DFT results

| Compound | Space group | System | Theory | Remark | Result |
|---|---|---|---|---|---|
| orthorhombic LaScS₃ | No. 62 | at 600 K | r2SCAN | - | lattice thermal conductivity 1.2 W/(m K); isotopically pure lattice thermal conductivity 1.2 W/(m K); lattice thermal conductivity in 100 nm grains 1.1 W/(m K); lattice thermal diffusivity 0.63 mm²/s; isochoric heat capacity 1.87 MJ/(m³ K); heat capacity weighted anharmonic linewidth percent of frequency 4.8 |
| CuHgSBr | Pbam | - | HSE06 | - | calculated band gap 1.60 eV |
| rhombohedral V₃Mo₃Ge₂ | No. 155 | - | r2SCAN | - | permittivity at 633 nm (ε1) 5.5; permittivity at 633 nm (ε2) 37 |
| tetragonal ZrCo₃Al₂ | No. 123 | - | r2SCAN | - | plasma frequency 3.51 eV; rms Fermi velocity 4.06 ×10⁵ m/s; resistivity times mean free path 18.7 ×10⁻¹⁶ Ω m²; lowest plasma frequency 3.30 eV; highest plasma frequency 3.88 eV; resistivity times mean free path along best axis 16.1 ×10⁻¹⁶ Ω m² |
| orthorhombic YMgCo₂Ni₂ | No. 44 | - | r2SCAN | - | states at the Fermi level 0.43 per eV per atom |
| rhombohedral Ca₈AsP₃I₄ | No. 166 | praseodymium at the calcium position (Pr(Ca)), site 6c at 0 0 0.27, in the growth that favours it most | r2SCAN+rVV10 with HSE06 band edges | further charges may be stable | formation energy with Fermi level in mid gap -0.31 eV |
| orthorhombic SrCa₂Pd | No. 62 | - | r2SCAN | - | volume 33.8 Å³/atom |
| monoclinic C₁₀H₁₈N₂O₈Zn | No. 14 | - | r2SCAN+rVV10 | - | elastic constant (C46) 0.3 GPa |
| Sr4GeSi3 | Pmm2 | - | r2SCAN | - | elastic constant (C44) 30.3 GPa; elastic constant (C55) 28.1 GPa; elastic constant (C66) 48.3 GPa |
| orthorhombic PtSi₂ | No. 64 | - | r2SCAN | - | mean Bader charge (Pt) -1.64 e; mean Bader charge (Si) 0.82 e |
| RbAg3Te2 | P-3m1 | +1.6% biaxial strain in the (0001) plane | r2SCAN+D4 | - | lowest optical phonon at the zone centre (negative if imaginary) 37.26 cm⁻¹; mean electronic relative permittivity 5.299; long-wavelength refractive index (mean over directions) 2.302; birefringence (extraordinary less ordinary index) -0.120 |
| cubic RbBH₄ | No. 216 | - | r2SCAN shifted to the HSE06 gap | - | onset of direct absorption at 10 per μm 7.53 eV; direct absorption at 589 nm 0.00 per μm; efficiency of an ideal solar cell 0.5 μm thick by direct absorption 0.0 % |